First-principles data

According to DFT-r2SCAN, CoPtAl5 [Cm] (constrained to the CoNiAl5 lattice) has a mean distance to the nearest neighbour of 2.503 Å and a mean distance from the Pt site to its 12 nearest neighbours of 2.718 Å.